LaOS (I4/mmm) | r2SCAN meta-GGA | formation energy relative to the convex hull: 38 meV per atom | cohesive energy of the solid: 6.10 eV/atom | mass density: 5.02 g/cm³
LaHf2Ir2 (I4/mmm) | Eliashberg theory (on r2SCAN's linear response, with PBEsol's spin-orbit correction) | r2SCAN electronic specific heat coefficient γ, including any spin-orbit correction: 16.63 mJ/(mol K²) | anisotropic Eliashberg Tc (r2SCAN, with any spin-orbit correction): 1.2 K | λep (r2SCAN, with any SOC correction): 0.55 | r2SCAN superconducting transition temperature from isotropic Eliashberg theory including any spin-orbit correction: 1.1 K | London magnetic penetration depth of the defect-free crystal (r2SCAN plus any SOC correction): 73 nm | r2SCAN superconducting coherence length in the clean limit, including any spin-orbit correction: 276 nm
tin(II) sulfate (P-1), (001) slab, outermost layer O, subsurface Sn, from the bulk band edges | r2SCAN+rVV10 | surface electron affinity χ: 2.05 eV
La3TiAs5 (P63/mcm), electron carriers | HSE06 + spin-orbit coupling | S (300 K, doping 1e+18 cm⁻³): 9 μV K⁻¹ | S (300 K, doping 1e+19 cm⁻³): 9 μV K⁻¹ | S (300 K, doping 1e+20 cm⁻³): 9 μV K⁻¹ | S (300 K, doping 1e+21 cm⁻³): 11 μV K⁻¹
Ba2Ti6O11N2 (C2/m) | r2SCAN meta-GGA | average Bader volume of Ba: 23.8 Å³ | average Bader volume of Ti: 7.1 Å³ | average Bader volume of O: 13.7 Å³ | average Bader volume of N: 13.6 Å³
CdZnAlAsSe2 (P2) | r2SCAN meta-GGA | modulus of elasticity in shear: 27 GPa | tensile modulus: 70 GPa
Ra2MnAs2 (Ibam) | r2SCAN+rVV10 | net spin moment: 0.00 Bohr magnetons per atom
TiTa2O6 (P42/mnm), T = 600 K | r2SCAN+U | frequency at 50% cumulative lattice thermal conductivity: 76 cm⁻¹ | frequency at 90% cumulative lattice thermal conductivity: 249 cm⁻¹
Ta2P3 (P-6m2) | vdW-DF | softest optical mode frequency at q = 0 (negative if unstable): 99.42 cm⁻¹
AgCuPu2O8 (P-1) | r2SCAN meta-GGA | volume: 12.9 Å^3/atom
Ce (111) coating on β-YF3-structured YF3 (111) | r2SCAN+rVV10 with HSE06 band edges | Schottky barrier Φn: 2.83 eV
Hf(CN2)F2 (P4/mmm) | r2SCANh (remark: without LO-TO splitting) | highest phonon wavenumber at q = 0 (without LO–TO splitting): 2107 cm⁻¹
CaSn5Te6 (C2/m) | r2SCAN+rVV10 | formation energy relative to the convex hull: 21 meV per atom | cohesive energy of the solid: 3.42 eV/atom | mass density: 6.06 g/cm³ | formation enthalpy with spin-orbit coupling: -0.522 eV/atom
Cu2CdO4 (I41/a) | r2SCAN meta-GGA | electric field gradient Vzz at O: -11.0 ×10²¹ V/m² | asymmetry parameter of the electric field gradient at O: 0.57 | magnitude of the O quadrupole coupling constant: 6.81 MHz | highest O NQR frequency: 1.94 MHz
Sc2Pd5Au5 (C2/m) | r2SCAN meta-GGA | bare intraband plasma frequency ħω_p: 4.17 eV | unscreened plasma energy (minimum over polarisation directions): 3.54 eV | solar absorptance of an opaque sample: 41 % | visible light transmittance of a 10 nm film: 20 % | hyperbolic spectral bandwidth Δ(ħω): 0.00 eV | absorptive part ε2 of the interband dielectric function averaged from 800 to 2500 nm: 32
indium sulfoiodide (Pmmn) | r2SCAN+rVV10 shifted to the HSE06 gap | zero-frequency electronic refractive index: 2.41 | optical permittivity ε_opt: 5.80 | optical constant n at 589 nm: 2.58 | Δn (long-wavelength limit): 0.074 | birefringence at 589 nm: 0.084 | energy at which direct absorption first reaches 1 per micrometre: 2.91 eV